Ti2BTe (R-3m), on the lattice of Hf2BTe
functional: PBEsol+DMFT
long-time d-shell moment in the paramagnet (maximum over sites): 0.158 μ_B
largest instantaneous d-shell magnetic moment: 1.586 μ_B
quasiparticle mass renormalisation: 1.185

intermetallic NbAu3Zn2 (P4/mmm, #123)
functional: r²SCAN
ρλ along the worst axis: 17.6 ×10⁻¹⁶ Ω m²

intermetallic Sc8MgHf2 (C2/m, #12)
functional: r²SCAN
Hf NQCC (absolute value): 530 MHz
highest ν_NQR(Hf): 105 MHz

ordered Ta0.5Nb0.5Pd (Pmmm, #47)
functional: r²SCAN
partial DOS of Ta 5d states at E_F per eV and Ta atom: 0.98
partial DOS of Nb 4d states at E_F per eV and Nb atom: 1.09
partial DOS of Pd 4d states at E_F per eV and Pd atom: 0.34

SrTa2N4 (Cmcm)
functional: r²SCAN with spin–orbit coupling
remark: The undoped crystal's own electrons and holes change the coefficient by 10 μV/K or more up to 10¹⁸ per cm³ at 600 K and up to 10¹⁹ at 900 K, and the second set's often at heavier doping and lower temperature too. Those values, of which some even have their sign reversed, hang on the gap, and on giving electrons and holes the same relaxation time. r2SCAN usually makes a gap too narrow. HSE06 gives these bands a gap of 1.15 eV
undoped a-axis Seebeck coefficient at room temperature: -592 μV/K
undoped a-axis Seebeck coefficient at 600 K: -370 μV/K
undoped a-axis Seebeck coefficient at 900 K: -273 μV/K
undoped thermopower at room temperature with ∇T along b: -586 μV/K
undoped thermopower at 600 K with ∇T along b: -338 μV/K
undoped thermopower at 900 K with ∇T along b: -245 μV/K

intermetallic ZrPtIn(1 1 0) surface (F-43m, #216), thickness t = 11.2 Å
functional: PBEsol
calculated VBM–CBM gap: 0.00 eV

K3PuF6 (P21/c)
functional: r²SCAN+U
energy above hull (E_hull): 39 meV/atom
crystallographic density D_x: 4.06 g/cm3

lanthanum cobalt antimonide (La5Co2Sb) (I4/mcm, #140)
functional: r²SCAN
volume per atom: 28.6 A^3/atom

BiCr2SbO8 (Cmmm, #65)
functional: r²SCAN+U
elastic constant C44: 106 GPa
elastic constant C55: 115 GPa
elastic constant C66: 42.6 GPa

RaGa2Br6 (R3)
functional: r²SCAN+rVV10
energy above hull (E_hull): 35 meV/atom
cohesive energy (E_coh): 3.21 eV/atom
crystallographic density D_x: 4.32 g/cm3
spin-orbit-corrected formation energy per atom: -1.357 eV/atom

lithium lead protactinium sulfide (LiPb2PaS5) (Cmc2_1, #36)
functional: r²SCAN+rVV10
lead 6s occupation number per atom: 1.9
centre of gravity of the occupied Pb 6s states with respect to the top of the valence band: -6.79 eV
lead 6p occupation number per atom: 1.5
protactinium 6d occupation number per atom: 2.8
protactinium 5f occupation number per atom: 1.7
centre of gravity of the occupied Pa 5f states with respect to the top of the valence band: -1.61 eV

Cs3SbBr6 (P4_2/m, #84), 121Sb Mössbauer effect
functional: r²SCAN+rVV10
isomeric shift of Sb referred to InSb: -9.83 mm/s
quadrupolar coupling constant at the Sb nucleus: 0.98 mm/s
V_zz(Sb): -2.23 ×10²¹ V/m²
asymmetry parameter η of the Sb EFG tensor: 0.06

ordered TiPtGe0.5Si0.5 (Pm, #6)
functional: r²SCAN
elastic constant C11: 299 GPa
elastic constant C12: 111 GPa
elastic constant C13: 110 GPa
elastic constant C22: 283 GPa
elastic constant C23: 126 GPa
elastic constant C33: 283 GPa

substitutional Y on the Ti site at the C49-TiSi2(010)/Si0.5Ge0.5(001) interface, 1.62 x 10^14 cm^-2
functional: r²SCAN
remark: an idealized interface; this method failed its lab check
n-type SBH: 0.32 eV
SBH for holes: 0.27 eV

Ca2Mg(PO4)2·2H2O (P-1), holes
functional: r²SCAN with spin–orbit coupling
thermopower at 600 K for a doping level of 1e+18 cm⁻³: 752 μV/K
thermopower at 600 K for a doping level of 1e+19 cm⁻³: 554 μV/K
thermopower at 600 K for a doping level of 1e+20 cm⁻³: 357 μV/K
thermopower at 600 K for a doping level of 1e+21 cm⁻³: 170 μV/K

intermetallic V2Mn3CoGa2 (R3m, #160)
functional: r²SCAN
V_zz(Co): 0.75 ×10²¹ V/m²
asymmetry parameter η of the Co EFG tensor: 0.00
Co NQCC (absolute value): 7.60 MHz
highest ν_NQR(Co): 1.63 MHz

ordered Hf0.5Zr0.5N (R-3m, #166)
functional: r²SCAN
partial DOS of Hf 5d states at E_F per eV and Hf atom: 0.36
partial DOS of Zr 4d states at E_F per eV and Zr atom: 0.61
partial DOS of N 2p states at E_F per eV and N atom: 0.11

yttrium magnesium iron carbide (Y2MgFeC) (P4/mmm, #123), (1 1 0) facet, terminated by MgFeC over 2 Y
functional: r²SCAN
WF: 3.41 eV

intermetallic FrTlPb (Cm, #8)
functional: r²SCAN
minimum Pb–Pb interatomic distance: 3.16 angstrom
shortest Tl–Pb distance: 3.24 angstrom
shortest Fr–Tl distance: 3.96 angstrom
shortest Fr–Pb distance: 4.05 angstrom

Ba2P2TeO9 (P-1, #2), O monovacancy (V_O), Wyckoff 2i, at 0.47 0.7 0.81 in direct coordinates
functional: DD-RSH-CAM
(2+/+) charge transition level above the VBM: 3.91 eV
(2+/+) charge transition level below the CBM: 3.17 eV
(+/0) charge transition level above the VBM: 4.40 eV
(+/0) charge transition level below the CBM: 2.69 eV

intermetallic Mg2HfAl5 (I4/mmm, #139)
functional: r²SCAN
minimum Al–Al interatomic distance: 2.84 angstrom
shortest Hf–Al distance: 2.84 angstrom
minimum Mg–Mg interatomic distance: 2.84 angstrom

lanthanum molybdenum nitride (LaMoN3) (C2/c, #15)
functional: PBEsol
modulus of rigidity (G): 36 GPa
tensile modulus: 95 GPa

intermetallic MnIrBi4(0 1 2) surface (P2_12_12, #18)
functional: r²SCAN+rVV10
WF: 4.22 eV

cesium gallium selenide (CsGaSe2) (C2/c, #15)
functional: HSE06
calculated width of the largest electronic gap close to E_F: 3.465 eV
calculated HOMO-LUMO energy gap ΔE_HL: 3.465 eV